Calculated properties

tetragonal ordered Ga0.5Al0.5Sb (I-42d, tetragonal) was studied in r2SCAN+rVV10, where its m_n* parallel to the (001) plane equals 0.17 mₑ and its electron effective mass along c equals 0.18 mₑ.